When KO [P63/mmc] is calculated with LDA, the cell volume V is 130.0 Å³, the number of atoms in the cell is 8 and the volume per atom is 16.24 Å³. When LuIrO4 [Pnnm] is calculated with HSE06, the cell volume V (24 atoms) is 313.0 Å³. When zinc-blende BP is calculated with PBEsol, the cell volume V (8 atoms) is 92.38 Å³ and the volume per atom is 11.55 Å³. When Al5N2As3 [Imm2] is calculated with PBEsol, the conventional cell volume is 335.4 Å³, the number of atoms in the cell is 20 and the volume per atom is 16.77 Å³. We ran PBE on cubic Cs2ZrI6 and found that its volume of the unit cell is 1737 Å³ and its number of formula units Z is 4. When Cs2NaInCl6 [Fm-3m] is calculated with PBEsol+D4, the cell volume (40 atoms) is 1130 Å³. When Ca5Si2N6 [C2/c] is calculated with r2SCAN+rVV10, the cell volume (52 atoms) is 731.1 Å³. We ran HSE06 on TaRh3 [R-3m] and found that its conventional cell volume (hexagonal axes, 12 atoms) is 171.0 Å³. We ran r²SCAN on GdSiO [C2/m] and found that its unit cell volume is 213.7 Å³, its number of formula units Z is 4 and its volume per atom is 17.81 Å³. When MnHfF8 [P42/mmc] is calculated with r²SCAN, the conventional cell volume is 316.8 Å³ and the number of atoms in the cell is 20. When InAlO3 [R-3] is calculated with TM, the unit-cell volume (hexagonal axes) is 317.9 Å³ and the number of formula units Z is 6. When CaZnC2O6 [R-3] is calculated with PBEsol, the conventional cell volume (hexagonal axes) is 319.3 Å³ and the number of atoms in the cell is 30.